r²SCAN+rVV10 gives 2L-TaNiTe5 (remark: this method failed a lab check: work of separation) a work of separation of 0.350 J/m². r²SCAN+rVV10 gives MgF2 (110) (P42/mnm) on a Ca3PN (110) (Pm-3m) substrate a work of separation of 0.77 J/m², a shortest distance across of 2.32 Å and an interface dipole of 1.67 eV.